Simulation summary

According to DFT-r2SCAN, MgCdZn2O4 [P3m1] has an electron effective mass m* of 0.22 m₀.
According to DFT-r2SCAN, Na2TeBr6 [Fm-3m] has an electron effective mass m* of 0.37 m₀.
At the DFT-PBEsol level, BaCaSTe [P2_1/m] (remark: doubtful) shows an electron effective mass m* of 0.38 m₀.
According to DFT (LDA), NaAlP2Se3S3 [P1] has an electron effective mass m* of 0.35 m₀.
At the DFT-PBEsol level, Mg3ZnPb2S4Se2 [P1] (+1.5% biaxial strain in the (001) plane) shows an electron effective mass m* of 0.59 m₀.
At the DFT-r2SCAN level, Tl3HgZn2F9 [P-3m1] shows an electron effective mass m* of 2.40 m₀.
At the DFT-r2SCAN level, AuInSnS3 [Cmcm] shows an electron effective mass m* of 0.49 m₀.
At the DFT-r2SCAN level, Pr2Mn2O3Se2 [I4/mmm] shows an electron effective mass m* of 0.86 m₀.
At the HSE06 with spin-orbit coupling where it matters level, TlGaO2 [Ima2] (carriers: electrons) shows an electron effective mass m* of 0.49 m₀.
At the DFT (LDA) level, C4H12Si [Pnma] (at 6 GPa) shows an electron effective mass m* of 0.62 m₀.
According to r²SCAN+rVV10, Cs3CuHf2Te10 [P-1] has an electron effective mass m* of 2.10 m₀.
According to vdW-DF-cx, MgY4Se7 [Cm] has an electron effective mass m* of 0.53 m₀.
According to r²SCAN+rVV10, Ga3N2P [R32] (on the lattice of Ga3N2As) has an electron effective mass m* of 0.26 m₀.
At the r²SCAN+rVV10 level, ScUSe4 [P2/m] shows an electron effective mass m* of 4.70 m₀.
According to r²SCAN+D3(BJ), Cu2CdSnTeS3 [Cm] (remark: doubtful: the gap is so narrow that the bands may be inverted) has an electron effective mass m* of 0.07 m₀.
At the DFT-PBEsol level, RbKNaP [P63mc] shows an electron effective mass m* of 0.12 m₀.
According to r²SCAN+D3(BJ), C5H9NO6S [P-1] (+1.5% uniaxial strain along [001]) (remark: doubtful) has an electron effective mass m* of 4.52 m₀.
According to r²SCAN+U+rVV10, Li2TlMnBr6 [R-3] has an electron effective mass m* of 1.40 m₀.
According to AM05, defect chalcopyrite HgGa2Se4 has an electron effective mass m* of 0.11 m₀.
According to DFT-r2SCAN, Na2Al2S3Se [C2] has an electron effective mass m* of 0.29 m₀.
According to DFT-PBEsol, Bi2Se3 [P31c] (+2% biaxial strain in the (10-10) plane) has an electron effective mass m* of 0.25 m₀. Measurements on unstrained Bi2Se3 (trigonal, R-3m) find an electron mass of 0.15 m_e (density-of-states).
At the DFT-HSE06 level, AuBO2 [Fmmm] shows an electron effective mass m* of 0.87 m₀.
At the r²SCAN+rVV10 level, Rb2SeBr4 [I4/mmm] shows an electron effective mass m* of 0.68 m₀.
At the r²SCAN+rVV10 level, KLi2PSe4 [I-42m] shows an electron effective mass m* of 0.55 m₀.